Computed values

At the r2SCAN level, BaNi$_2$N$_4$ (space group Cmmm) shows a 44 component of the elastic stiffness tensor in Voigt notation of 9.9 GPa, a 55 component of the elastic stiffness tensor in Voigt notation of 13.8 GPa and a 66 component of the elastic stiffness tensor in Voigt notation of 32.9 GPa.

At the r2SCAN level, Hg2ZnS3 (space group Cmc21) shows a 44 component of the elastic stiffness tensor in Voigt notation of 17.1 GPa, a 55 component of the elastic stiffness tensor in Voigt notation of 16.6 GPa and a 66 component of the elastic stiffness tensor in Voigt notation of 18.9 GPa.

According to r2SCAN, Ni$_3$RuSi$_4$ (space group Pm) has a 46 component of the elastic stiffness tensor in Voigt notation of 5.0 GPa.

According to r2SCAN, VAl (space group Cmmm) has a 11 component of the elastic stiffness tensor in Voigt notation of 163 GPa, a 12 component of the elastic stiffness tensor in Voigt notation of 60.2 GPa, a 13 component of the elastic stiffness tensor in Voigt notation of 111 GPa, a 22 component of the elastic stiffness tensor in Voigt notation of 178 GPa, a 23 component of the elastic stiffness tensor in Voigt notation of 60.5 GPa and a 33 component of the elastic stiffness tensor in Voigt notation of 237 GPa.

At the r2SCAN level, BaMgZn$_2$ (space group Pnma) shows a 44 component of the elastic stiffness tensor in Voigt notation of 17.7 GPa, a 55 component of the elastic stiffness tensor in Voigt notation of 16.8 GPa and a 66 component of the elastic stiffness tensor in Voigt notation of 15.6 GPa.

According to r²SCAN+U, Cr(BF$_4$)$_2$ (space group C2/c) has a 44 component of the elastic stiffness tensor in Voigt notation of 13.0 GPa, a 55 component of the elastic stiffness tensor in Voigt notation of 20.3 GPa, a 66 component of the elastic stiffness tensor in Voigt notation of 3.0 GPa, a 15 component of the elastic stiffness tensor in Voigt notation of 11.7 GPa, a 25 component of the elastic stiffness tensor in Voigt notation of 0.9 GPa and a 35 component of the elastic stiffness tensor in Voigt notation of 15.5 GPa.

At the r2SCAN level, CaZn (space group Cmcm) shows a 44 component of the elastic stiffness tensor in Voigt notation of 15.9 GPa, a 55 component of the elastic stiffness tensor in Voigt notation of 28.0 GPa and a 66 component of the elastic stiffness tensor in Voigt notation of 19.2 GPa.

At the r²SCAN+U level, CaFeO$_2$Cl (space group C2/m) shows a 44 component of the elastic stiffness tensor in Voigt notation of 16.1 GPa, a 55 component of the elastic stiffness tensor in Voigt notation of 31.7 GPa, a 66 component of the elastic stiffness tensor in Voigt notation of 46.7 GPa, a 15 component of the elastic stiffness tensor in Voigt notation of 2.3 GPa, a 25 component of the elastic stiffness tensor in Voigt notation of 1.3 GPa and a 35 component of the elastic stiffness tensor in Voigt notation of 7.7 GPa.

At the r2SCAN level, YZrAl2 (space group Pmmm) shows a 44 component of the elastic stiffness tensor in Voigt notation of 77.6 GPa, a 55 component of the elastic stiffness tensor in Voigt notation of 52.4 GPa and a 66 component of the elastic stiffness tensor in Voigt notation of 81.1 GPa.

According to r²SCAN+rVV10, RbK2TlBr4 (space group P2/m) has a 46 component of the elastic stiffness tensor in Voigt notation of 7.9 GPa.

At the r2SCAN level, Mg4Pt2Ag3 (space group C2/m) shows a 46 component of the elastic stiffness tensor in Voigt notation of -28.6 GPa.

At the r2SCAN level, Ti$_5$WIn$_2$ (space group I4/mmm) shows a 11 component of the elastic stiffness tensor in Voigt notation of 228 GPa, a 12 component of the elastic stiffness tensor in Voigt notation of 70.2 GPa, a 13 component of the elastic stiffness tensor in Voigt notation of 95.0 GPa, a 33 component of the elastic stiffness tensor in Voigt notation of 174 GPa, a 44 component of the elastic stiffness tensor in Voigt notation of 71.1 GPa and a 66 component of the elastic stiffness tensor in Voigt notation of 48.2 GPa.

At the r2SCAN level, BeSiAsP (space group Cc) shows a 11 component of the elastic stiffness tensor in Voigt notation of 192 GPa, a 12 component of the elastic stiffness tensor in Voigt notation of 24.4 GPa, a 13 component of the elastic stiffness tensor in Voigt notation of 57.2 GPa, a 22 component of the elastic stiffness tensor in Voigt notation of 192 GPa, a 23 component of the elastic stiffness tensor in Voigt notation of 57.3 GPa and a 33 component of the elastic stiffness tensor in Voigt notation of 164 GPa.

According to r2SCAN, Bi$_2$ZnPdO$_6$ (space group R3) has a 11 component of the elastic stiffness tensor in Voigt notation of 206 GPa, a 12 component of the elastic stiffness tensor in Voigt notation of 135 GPa, a 13 component of the elastic stiffness tensor in Voigt notation of 68.9 GPa, a 33 component of the elastic stiffness tensor in Voigt notation of 137 GPa, a 44 component of the elastic stiffness tensor in Voigt notation of 39.5 GPa and a 14 component of the elastic stiffness tensor in Voigt notation of 14.0 GPa.

At the r²SCAN+rVV10 level, C$_{13}$H$_{14}$Cl$_2$N$_2$Zn (space group P2$_1$/m) shows a 46 component of the elastic stiffness tensor in Voigt notation of -0.9 GPa.

At the r²SCAN+rVV10 level, Ba$_2$NiPdSb$_2$ (space group P$\bar{6}$m2) shows a 11 component of the elastic stiffness tensor in Voigt notation of 102 GPa, a 12 component of the elastic stiffness tensor in Voigt notation of 61.5 GPa, a 13 component of the elastic stiffness tensor in Voigt notation of 31.7 GPa, a 33 component of the elastic stiffness tensor in Voigt notation of 79.4 GPa and a 44 component of the elastic stiffness tensor in Voigt notation of 27.0 GPa.

According to r2SCAN, NbFeNi (space group Imma) has a 44 component of the elastic stiffness tensor in Voigt notation of 93.4 GPa, a 55 component of the elastic stiffness tensor in Voigt notation of 81.3 GPa and a 66 component of the elastic stiffness tensor in Voigt notation of 64.2 GPa.

According to r²SCAN+rVV10, S2Br2 (space group Aea2) has a 44 component of the elastic stiffness tensor in Voigt notation of 5.6 GPa, a 55 component of the elastic stiffness tensor in Voigt notation of 10.1 GPa and a 66 component of the elastic stiffness tensor in Voigt notation of 8.8 GPa.

According to r²SCAN+rVV10, C$_{10}$H$_4$O$_2$S$_2$ (space group P2$_1$/c) has a 46 component of the elastic stiffness tensor in Voigt notation of 0.1 GPa.

According to r2SCAN, Ti$_4$NbMn (space group C2/m) has a 46 component of the elastic stiffness tensor in Voigt notation of -12.0 GPa.

According to r2SCAN, Zn(N$_3$)$_2$ (space group C2) has a 44 component of the elastic stiffness tensor in Voigt notation of 6.5 GPa, a 55 component of the elastic stiffness tensor in Voigt notation of 3.7 GPa, a 66 component of the elastic stiffness tensor in Voigt notation of 14.2 GPa, a 15 component of the elastic stiffness tensor in Voigt notation of -4.1 GPa, a 25 component of the elastic stiffness tensor in Voigt notation of 2.4 GPa and a 35 component of the elastic stiffness tensor in Voigt notation of 4.4 GPa.

According to r2SCAN, CaMgAgGe$_2$ (space group I$\bar{4}$m2) has a 11 component of the elastic stiffness tensor in Voigt notation of 112 GPa, a 12 component of the elastic stiffness tensor in Voigt notation of 33.2 GPa, a 13 component of the elastic stiffness tensor in Voigt notation of 37.8 GPa, a 33 component of the elastic stiffness tensor in Voigt notation of 131 GPa, a 44 component of the elastic stiffness tensor in Voigt notation of 43.4 GPa and a 66 component of the elastic stiffness tensor in Voigt notation of 25.6 GPa.

According to r2SCAN, ZrPd$_9$Ga$_2$ (space group P4/mmm) has a 11 component of the elastic stiffness tensor in Voigt notation of 223 GPa, a 12 component of the elastic stiffness tensor in Voigt notation of 151 GPa, a 13 component of the elastic stiffness tensor in Voigt notation of 156 GPa, a 33 component of the elastic stiffness tensor in Voigt notation of 215 GPa, a 44 component of the elastic stiffness tensor in Voigt notation of 88.4 GPa and a 66 component of the elastic stiffness tensor in Voigt notation of 78.9 GPa.

At the r²SCAN+U level, Zn$_3$Fe$_2$Al$_4$O$_{12}$ (space group C2/m) shows a 44 component of the elastic stiffness tensor in Voigt notation of 118 GPa, a 55 component of the elastic stiffness tensor in Voigt notation of 100 GPa, a 66 component of the elastic stiffness tensor in Voigt notation of 76.3 GPa, a 15 component of the elastic stiffness tensor in Voigt notation of -10.3 GPa, a 25 component of the elastic stiffness tensor in Voigt notation of -20.4 GPa and a 35 component of the elastic stiffness tensor in Voigt notation of 39.9 GPa.

According to r2SCAN, FeGeOS (space group P212121) has a 11 component of the elastic stiffness tensor in Voigt notation of 104 GPa, a 12 component of the elastic stiffness tensor in Voigt notation of 35.7 GPa, a 13 component of the elastic stiffness tensor in Voigt notation of 33.7 GPa, a 22 component of the elastic stiffness tensor in Voigt notation of 96.3 GPa, a 23 component of the elastic stiffness tensor in Voigt notation of 23.7 GPa and a 33 component of the elastic stiffness tensor in Voigt notation of 59.6 GPa.

According to r²SCAN+rVV10, Y$_8$Sb$_3$PTe$_4$ (space group R$\bar{3}$m) has a 11 component of the elastic stiffness tensor in Voigt notation of 121 GPa, a 12 component of the elastic stiffness tensor in Voigt notation of 35.4 GPa, a 13 component of the elastic stiffness tensor in Voigt notation of 49.6 GPa, a 33 component of the elastic stiffness tensor in Voigt notation of 102 GPa, a 44 component of the elastic stiffness tensor in Voigt notation of 56.9 GPa and a 14 component of the elastic stiffness tensor in Voigt notation of -21.4 GPa.

According to r2SCAN, Mg$_6$AuBi$_2$ (space group P$\bar{6}$2m) has a 11 component of the elastic stiffness tensor in Voigt notation of 81.1 GPa, a 12 component of the elastic stiffness tensor in Voigt notation of 34.5 GPa, a 13 component of the elastic stiffness tensor in Voigt notation of 33.3 GPa, a 33 component of the elastic stiffness tensor in Voigt notation of 73.8 GPa and a 44 component of the elastic stiffness tensor in Voigt notation of 17.3 GPa.

At the r2SCAN level, Sr$_4$CaMg (space group P4/mmm) shows a 11 component of the elastic stiffness tensor in Voigt notation of 23.9 GPa, a 12 component of the elastic stiffness tensor in Voigt notation of 6.8 GPa, a 13 component of the elastic stiffness tensor in Voigt notation of 13.6 GPa, a 33 component of the elastic stiffness tensor in Voigt notation of 15.8 GPa, a 44 component of the elastic stiffness tensor in Voigt notation of 12.0 GPa and a 66 component of the elastic stiffness tensor in Voigt notation of 8.6 GPa.

At the r2SCAN level, TiMnPd$_2$ (space group I4/mmm) shows a 11 component of the elastic stiffness tensor in Voigt notation of 195 GPa, a 12 component of the elastic stiffness tensor in Voigt notation of 126 GPa, a 13 component of the elastic stiffness tensor in Voigt notation of 131 GPa, a 33 component of the elastic stiffness tensor in Voigt notation of 242 GPa, a 44 component of the elastic stiffness tensor in Voigt notation of 87.8 GPa and a 66 component of the elastic stiffness tensor in Voigt notation of 107 GPa.

At the r2SCAN level, Cs$_3$AlGe$_2$O$_7$ (space group C2/c) shows a 44 component of the elastic stiffness tensor in Voigt notation of 9.6 GPa, a 55 component of the elastic stiffness tensor in Voigt notation of 23.1 GPa, a 66 component of the elastic stiffness tensor in Voigt notation of 7.2 GPa, a 15 component of the elastic stiffness tensor in Voigt notation of 2.3 GPa, a 25 component of the elastic stiffness tensor in Voigt notation of 4.8 GPa and a 35 component of the elastic stiffness tensor in Voigt notation of -3.6 GPa.

At the r²SCAN+rVV10 level, Ag2AsPS4 (space group P1) shows a 44 component of the elastic stiffness tensor in Voigt notation of 18.1 GPa, a 55 component of the elastic stiffness tensor in Voigt notation of 21.3 GPa, a 66 component of the elastic stiffness tensor in Voigt notation of 10.1 GPa, a 14 component of the elastic stiffness tensor in Voigt notation of 2.4 GPa, a 15 component of the elastic stiffness tensor in Voigt notation of 2.2 GPa and a 16 component of the elastic stiffness tensor in Voigt notation of -4.9 GPa.

According to r2SCAN, Cu3MnTe2S2 (space group Cmm2) has a 11 component of the elastic stiffness tensor in Voigt notation of 90.9 GPa, a 12 component of the elastic stiffness tensor in Voigt notation of 20.4 GPa, a 13 component of the elastic stiffness tensor in Voigt notation of 25.1 GPa, a 22 component of the elastic stiffness tensor in Voigt notation of 52.7 GPa, a 23 component of the elastic stiffness tensor in Voigt notation of 20.3 GPa and a 33 component of the elastic stiffness tensor in Voigt notation of 54.6 GPa.